## Ga4AlBN6 [R3]
mBEEF results
ΔHf: -0.75 eV atom⁻¹

## orthorhombic MgO₆SrTe₂ [Pnma]
r²SCAN results
ΔHf: -2.00 eV atom⁻¹

## CsZnMnCl5 [C2/c]
r²SCAN+U+rVV10 results
ΔHf: -1.70 eV atom⁻¹

## tetragonal IrNb₅Pt₄ [P4/mmm]
r²SCAN results
ΔHf: -0.69 eV atom⁻¹

## tetragonal AgGeS₄Sc [I4̄]
PBEsol results
ΔHf: -0.77 eV atom⁻¹

## cubic Cs₂AgCmBr₆ [Fm3̄m]
r²SCAN+rVV10 results
ΔHf: -1.77 eV atom⁻¹

## trigonal Re₂S₄Te₂V [P3m1]
r²SCAN+D3(BJ) results
ΔHf: -0.34 eV atom⁻¹

## tetragonal GeRh₄TiZn₂ [I4mm]
HSE06 results
remark: doubtful: it includes the strain energy of another functional's geometry
ΔHf: -0.89 eV atom⁻¹

## orthorhombic ClCs₂I₃Pb [Immm]
HSE06 results
ΔHf: -1.45 eV atom⁻¹

## Pd3Ni3GeSi2 [P-6]
LDA results
remark: doubtful: it includes the strain energy of another functional's geometry
ΔHf: -0.63 eV atom⁻¹

## cubic BaF₆Np [Fm3̄m]
r²SCAN results
ΔHf: -4.03 eV atom⁻¹

## half-Heusler TiCoSb [F-43m]
r²SCAN+rVV10 results
ΔHf: -0.67 eV atom⁻¹

## tetragonal IK₃O₂ [P4/mmm]
r²SCAN+rVV10 results
ΔHf: -1.38 eV atom⁻¹

## HfRuTe [F-43m]
r²SCAN results
ΔHf: -0.72 eV atom⁻¹

## monoclinic GeLi₂Se₄Sn [Cm]
r²SCAN+rVV10 results
ΔHf: -0.77 eV atom⁻¹

## Ta₀.₅Ti₁.₅AlC [P6₃/mmc], statistically disordered mixed crystal
r²SCAN results
ΔHf: -0.77 eV atom⁻¹